{"compound": "CoNiAg", "space_group": "No. 107", "method": "PBEsol", "volume of the conventional unit cell (Z = 2) [Å³]": 75.40}
{"compound": "VWSi4", "space_group": "No. 65", "method": "MACE-MPA-0 (machine-learned potential)", "volume of the conventional unit cell [Å³]": 157.9, "number of formula units Z": 2}
{"compound": "CsCl-type cesium bromide", "method": "PBEsol", "volume of the conventional unit cell [Å³]": 76.59, "number of formula units Z": 1}
{"compound": "CaY3N3", "space_group": "No. 221", "method": "r2SCAN", "volume of the conventional unit cell (Z = 1) [Å³]": 118.2, "volume per atom [Å³]": 16.89}
{"compound": "wurtzite mercury telluride", "method": "PET-MAD-S 1.6 (machine-learned potential)", "volume of the conventional unit cell (4 atoms) [Å³]": 142.4, "volume per atom [Å³]": 35.59}
{"compound": "Sn3CdZnSe5", "space_group": "Cm", "method": "PET-MAD-S 1.6 (machine-learned potential)", "volume of the conventional unit cell (20 atoms) [Å³]": 509.2}
{"compound": "BaPtP", "space_group": "No. 187", "method": "r2SCAN", "volume of the conventional unit cell (3 atoms) [Å³]": 72.66, "volume per atom [Å³]": 24.22}
{"compound": "InBSF4", "space_group": "No. 216", "method": "PBEsol", "volume of the conventional unit cell (Z = 4) [Å³]": 349.0}
{"compound": "C14 HfMn2", "space_group": "No. 194", "method": "optB88-vdW", "volume of the conventional unit cell [Å³]": 167.2, "number of formula units Z": 4}
{"compound": "Y3ScAs4", "space_group": "No. 13", "method": "r2SCAN", "volume of the conventional unit cell (Z = 2) [Å³]": 379.0}
{"compound": "NaSbTe2", "space_group": "R-3m", "method": "HSE06+D3", "volume of the conventional unit cell (hexagonal axes) [Å³]": 349.8, "number of atoms in the cell": 12}
{"compound": "ordered SnS0.5Se0.5", "space_group": "No. 26", "method": "LDA", "volume of the conventional unit cell [Å³]": 195.1, "number of atoms in the cell": 8}
{"compound": "Mg2Sc3Pd4", "space_group": "No. 164", "method": "SevenNet-l3i5 (machine-learned potential)", "volume of the conventional unit cell (Z = 1) [Å³]": 162.6}
{"compound": "carbon dioxide-V", "method": "HSE06", "volume of the conventional unit cell (12 atoms) [Å³]": 90.48}
{"compound": "Ba2YFeO6", "space_group": "No. 225", "method": "r2SCAN+U", "volume of the conventional unit cell (Z = 4) [Å³]": 551.6}
{"compound": "Pb3HfTi2O9", "space_group": "No. 65", "method": "MACE-MPA-0+D3(BJ) (machine-learned potential)", "volume of the conventional unit cell (Z = 2) [Å³]": 389.7}
{"compound": "MgCu2GeSe3Te", "space_group": "Cm", "method": "HSE06", "volume of the conventional unit cell (Z = 2) [Å³]": 388.0, "volume per atom [Å³]": 24.25}
{"compound": "Ag2CdGeS2Se2", "space_group": "No. 42", "method": "PET-OMAD-S (machine-learned potential)", "volume of the conventional unit cell (Z = 4) [Å³]": 765.4}
{"compound": "Cu2AlO2(BO3)", "space_group": "P21/c", "method": "HSE06", "volume of the conventional unit cell (36 atoms) [Å³]": 331.2}
{"compound": "BaLaTi2N5", "space_group": "No. 123", "method": "LAK", "volume of the conventional unit cell (Z = 1) [Å³]": 133.1}
{"compound": "TiCd8Sn4Ge3P16", "space_group": "I-4", "method": "r2SCANh", "volume of the conventional unit cell [Å³]": 1532, "number of atoms in the cell": 64}
{"compound": "LaSnO", "space_group": "No. 129", "method": "r2SCAN", "volume of the conventional unit cell (Z = 2) [Å³]": 146.7}
{"compound": "MgAl", "space_group": "No. 221", "method": "r2SCAN", "volume of the conventional unit cell [Å³]": 37.68, "number of atoms in the cell": 2}
{"compound": "RuCo2NiIrAl5", "space_group": "Amm2", "method": "HSE06", "volume of the conventional unit cell (Z = 2) [Å³]": 247.5}